Calculated properties

* UPtAs [P63/mmc]: r²SCAN size of the spin polarisation at Fermi level 52 %
* CsCl-type PdMg [Pm3̄m, No. 221], +2% equibiaxial strain in (001): r²SCAN density 6.891 g/cm³, mean distance to the nearest neighbour 2.737 Å, shortest distance from Pd to its first shell of neighbours 2.737 Å, longest distance from Pd to its first shell of neighbours 2.737 Å, strain normal to the (001) plane -3.775 %